Formula  Functional  Remark  Result
Pm-3m LuMg(111) on P-3m1 Ba5Ta4O15(0001)  r2SCAN+rVV10  this method failed a lab check: work of separation  ideal work of separation 2.13 J m-2
hexagonal MoS₂(0001) on a rhombohedral Al₂O₃(0001) substrate  r2SCAN+rVV10  -  ideal work of separation 0.473 J m-2; minimum atom–atom distance between film and substrate 2.79 Å; interface dipole -0.600 eV
tetragonal HfO₂(001) on a Ca₂Ta₂O₇(110) substrate, coincidence cell 2  r2SCAN+rVV10  -  ideal work of separation 1.22 J m-2; minimum atom–atom distance between film and substrate 2.03 Å; interface dipole 1.54 eV
P21212 Pd7Se4(100) on Fm-3m HfC(100)  r2SCAN+rVV10  -  ideal work of separation 2.20 J m-2; minimum atom–atom distance between film and substrate 2.02 Å; contact potential difference Φ(Pd₇Se₄) − Φ(HfC) 0.89 eV
YF₃(001)/In(101) interface  r2SCAN+rVV10  this method failed a lab check: a work of adhesion's change between two substrates  ideal work of separation 0.42 J m-2; interfacial work of adhesion (bounded above by 2γ of the metal) 0.42 J m-2; contact angle 101 degrees
Li(110) on a FePd(101) substrate, coincidence cell 2  r2SCAN+rVV10  -  ideal work of separation 2.25 J m-2; minimum atom–atom distance between film and substrate 2.46 Å; contact potential difference Φ(Li) − Φ(FePd) -1.36 eV
CeO₂(110) on a MgF₂(100) substrate  r2SCAN+rVV10  -  ideal work of separation 0.417 J m-2; minimum atom–atom distance between film and substrate 2.57 Å; interface dipole -0.445 eV
Al-ended Nb₂AlC(0001)/TiN(001) interface  r2SCAN+rVV10  -  ideal work of separation 1.81 J m-2; interfacial work of adhesion (bounded above by 2γ of the metal) 1.81 J m-2; contact angle 89.2 degrees; interfacial distance 2.11 Å
BiOCl(001) on an AgBr(100) substrate  r2SCAN+rVV10  -  ideal work of separation 0.543 J m-2; minimum atom–atom distance between film and substrate 2.74 Å; interface dipole 0.0844 eV
P-4m2 CdZnTe2(100) [zincblende (110)] on Pnma SnSe(100)  r2SCAN+rVV10  -  ideal work of separation 0.29 J m-2; minimum atom–atom distance between film and substrate 3.23 Å; interface dipole 0.34 eV
I4/mmm Cs2HgO2(101) on Cc Ga2Se3(010)  r2SCAN+rVV10  -  ideal work of separation 0.49 J m-2; minimum atom–atom distance between film and substrate 1.82 Å; interface dipole -2.05 eV
Fm-3m Au(111) on C2/c Ba2ZnO3(010)  r2SCAN+rVV10  this method failed a lab check: work of separation  ideal work of separation 0.66 J m-2
Cmce Bi2TeO6(010) on I-42m Cu2WS4(001)  r2SCAN+rVV10  -  ideal work of separation 0.336 J m-2; minimum atom–atom distance between film and substrate 3.01 Å; interface dipole 0.766 eV
P-3m1 MgCl2(0001) on R-3m RbSmO2(0001)  r2SCAN+rVV10  -  ideal work of separation 0.147 J m-2; minimum atom–atom distance between film and substrate 3.51 Å; interface dipole 0.215 eV
Ta-ended Ta₂AlC(0001)/Bi(0001) interface  r2SCAN+rVV10  -  ideal work of separation 1.76 J m-2; interfacial work of adhesion (bounded above by 2γ of the metal) 0.622 J m-2; contact angle 0 degrees; interfacial distance 2.47 Å
LiF(110)/Rh(111) interface  r2SCAN+rVV10  this method failed a lab check: a work of adhesion's change between two substrates  ideal work of separation 0.71 J m-2; interfacial work of adhesion (bounded above by 2γ of the metal) 0.71 J m-2; contact angle 137 degrees
Pm-3n Nb3Pt(111) on P63/mmc Dy(0001)  r2SCAN+rVV10  -  ideal work of separation 3.69 J m-2; minimum atom–atom distance between film and substrate 2.74 Å; contact potential difference Φ(Nb₃Pt) − Φ(Dy) 0.67 eV
LiCl(100) on a LaN(100) substrate  r2SCAN+rVV10  -  ideal work of separation 0.754 J m-2; minimum atom–atom distance between film and substrate 2.60 Å; interface dipole 1.17 eV
P-3m1 Sb2Te(0001) on Pnma PdGe(011)  r2SCAN+rVV10  -  ideal work of separation 0.771 J m-2; minimum atom–atom distance between film and substrate 2.72 Å; contact potential difference Φ(Sb₂Te) − Φ(PdGe) -0.562 eV
Si-ended Mo₅Si₃(110)/Au(111) interface  r2SCAN+rVV10  -  ideal work of separation 2.29 J m-2; interfacial work of adhesion (bounded above by 2γ of the metal) 2.29 J m-2; contact angle 30 degrees; interfacial distance 1.61 Å
LaS(100) on a SrN₆(011) substrate  r2SCAN+rVV10  this method failed a lab check: work of separation  ideal work of separation 0.44 J m-2
KH(100) on a MgO(100) substrate  r2SCAN+rVV10  -  ideal work of separation 0.273 J m-2; minimum atom–atom distance between film and substrate 2.30 Å; interface dipole -0.837 eV
Ag(111) on NaCl(001) (rock salt structure)  r2SCAN+rVV10  this method failed a lab check: a work of adhesion's change between two substrates  ideal work of separation 0.37 J m-2; interfacial work of adhesion (bounded above by 2γ of the metal) 0.37 J m-2; contact angle 134 degrees
Ni₂In₃(011̄1) on an AlB2-type YSi₂(101̄0) substrate  r2SCAN+rVV10  -  ideal work of separation 1.90 J m-2; minimum atom–atom distance between film and substrate 2.20 Å; contact potential difference Φ(Ni₂In₃) − Φ(YSi₂) -0.31 eV